{"compound": "orthorhombic Sc₃SbTe₂", "space_group": "Immm, no. 71", "method": "r2SCAN+rVV10", "magnetic moment per formula unit [μB]": 0.00}